LDA predicts that the point defect Cd(In) (site 8 of 8) in monoclinic ordered InAs₀.₆₂₅Sb₀.₃₇₅ (space group Pm) (1-in-16 replacement) (remark: doubtful: it includes the strain energy of another functional's geometry) has a ΔE_sub of 0.59 eV.

GGA-PBEsol predicts that the point defect Pt(Pd) (4-fold site) in tetragonal Pd₃Te₄ (space group I4₁/amd) (1-in-12 replacement) has a ΔE_sub of 0.18 eV.

r²SCAN gives In substituting for Si (10-fold site) in Ta5Si3 (space group Fmmm) (1 in 12) a ΔE_sub of 1.92 eV.

MS1 predicts that the point defect Pb(Sb) in tetragonal Rh₄SbZn₃ (space group I4/mmm) (1-in-4 replacement) (remark: doubtful: it includes the strain energy of another functional's geometry) has a ΔE_sub of 1.41 eV.

GGA-PBEsol predicts that the point defect F(O) (site 2 of 3) in monoclinic HO₂RbS (space group C2/m) (1-in-16 replacement) has a ΔE_sub of 0.75 eV.

r²SCAN+SOC gives the point defect Au(Ru) (next to 3 Pt and 9 Ru) in hexagonal PtRu₅ (space group P6̄2m) (1-in-30 replacement) (remark: doubtful: it includes the strain energy of another functional's geometry) a ΔE_sub of 1.48 eV.

HSE06 gives the point defect Te(P) (site 2 of 2) in monoclinic AsGa₄NP₂ (space group Cm) (1-in-8 replacement) a ΔE_sub of 1.21 eV.

SevenNet-l3i5 (machine-learned potential) predicts that the point defect Ta(Sc) in tetragonal In₅PdSc (space group P4/mmm) (1-in-4 replacement) has a ΔE_sub of 2.27 eV.

r²SCAN+D3(BJ)-ATM gives F substituting for O (next to 2 Y) in BaY2O4 (space group Cmcm) (1 in 16) a ΔE_sub of 0.29 eV.

PET-OMAD-S (machine-learned potential) predicts that Ba substituting for Sr in Sr2PdGa10 (space group I4/mmm) (1 in 4) has a ΔE_sub of -0.05 eV.

r²SCAN gives Si substituting for Ga (next to 6 Co and 2 Fe) in FeCo5Ga6 (space group C2/m) (1 in 12) a ΔE_sub of -0.47 eV.

GGA-PBEsol gives the point defect Ca(Mg) (next to 3 Ag, 4 Au, 6 Mg and 1 Rh) in rhombohedral AgAu₂Mg₄Rh (space group R3̄m) (1-in-16 replacement) a ΔE_sub of 0.43 eV.

BEEF-vdW gives the point defect As(Bi) in tetragonal BiCa₂OSbSr₂ (space group I4mm) (1-in-5 replacement) (remark: doubtful: it includes the strain energy of another functional's geometry) a ΔE_sub of -0.62 eV.

HSE06 predicts that the point defect Ni(Ru) (site 1 of 3) in monoclinic FeRu₅Sc₆ (space group C2/m) (1-in-10 replacement) (remark: doubtful: it includes the strain energy of another functional's geometry) has a ΔE_sub of 0.00 eV.

mBEEF gives the point defect Pb(In) (site 2 of 2) in trigonal AsGa₂InN₂ (space group P3m1) (1-in-8 replacement) (remark: doubtful: it includes the strain energy of another functional's geometry) a ΔE_sub of 1.90 eV.

SOGGA predicts that the point defect Ca(Ti) in alpha-AuTi (1-in-16 replacement) has a ΔE_sub of 1.80 eV.

LDA gives the point defect Sc(Ti) (14-fold site) in tetragonal Ni₃Ti₅ (space group P4/mmm) (1-in-20 replacement) (remark: doubtful: it includes the strain energy of another functional's geometry) a ΔE_sub of 0.18 eV.

r²SCAN+SOC predicts that the point defect Mg(Al) in tetragonal aluminium (space group I4/mmm) (1-in-36 replacement) (remark: doubtful: it includes the strain energy of another functional's geometry) has a ΔE_sub of 0.16 eV.

HSE06 gives the point defect Ag(Sn) in A15 niobium-three-tin (space group Pm3̄n) (1-in-8 replacement) a ΔE_sub of 2.37 eV.

GGA-PBEsol gives Ag substituting for Pt in Mo5RuPtAl (space group Pmm2) (1 in 4) a ΔE_sub of 2.02 eV.

optB86b-vdW gives the point defect Au(Pd) in monoclinic Nb₂PdS₄Se₂ (space group C2/m) (1-in-5 replacement) (remark: doubtful: it includes the strain energy of another functional's geometry) a ΔE_sub of 1.00 eV.

PET-OMAD-S (machine-learned potential) gives the point defect Cd(Tl) in monoclinic I₄In₂RbTl (space group P2/m) (1-in-4 replacement) a ΔE_sub of 1.23 eV.

PET-OMAD-S (machine-learned potential) predicts that the point defect Li(Pt) (next to 3 Pt and 3 Te) in mitrofanovite Pt₃Te₄ (1-in-12 replacement) has a ΔE_sub of 0.51 eV.

LDA gives the point defect As(Al) in yttrium monoaluminate perovskite (1-in-8 replacement) (remark: doubtful: it includes the strain energy of another functional's geometry) a ΔE_sub of 7.43 eV.

PET-OMat-S (machine-learned potential) predicts that the point defect Ta(Ag) in chalcopyrite silver thioaluminate (1-in-10 replacement) has a ΔE_sub of 3.17 eV.

GGA-PBEsol predicts that V substituting for Sb in Sb2Se2Te (space group R-3m) (1 in 14) (remark: doubtful: it includes the strain energy of another functional's geometry) has a ΔE_sub of -0.41 eV.

PET-OMat-S (machine-learned potential) predicts that the point defect As(Al) in titanium aluminium carbide 312 MAX phase (1-in-8 replacement) has a ΔE_sub of -0.76 eV.

r²SCAN gives the point defect Cu(Mn) in tetragonal FeGa₂MnPt₂Ti₂ (space group P4̄m2) (1-in-4 replacement) (remark: doubtful: the cells may be in different spin or electronic states, so their differences needn't come from the stated change) a ΔE_sub of -0.26 eV.

SOGGA predicts that Sn substituting for Sb (site 1 of 3) in Al6P2AsSb3 (space group P3m1) (1 in 12) has a ΔE_sub of 0.76 eV.

HSE06 predicts that the point defect Pd(Cu) in 3R-copper aluminum dioxide (1-in-16 replacement) has a ΔE_sub of 0.69 eV.

GGA-PBEsol predicts that the point defect P(N) in cubic boron nitride (space group F4̄3m) (1-in-27 replacement) has a ΔE_sub of 6.98 eV.

GGA-PBEsol predicts that the point defect Ta(Hf) (site 1 of 2) in monoclinic Hf₂InTe₄ (space group P2/m) (1-in-8 replacement) has a ΔE_sub of 1.72 eV.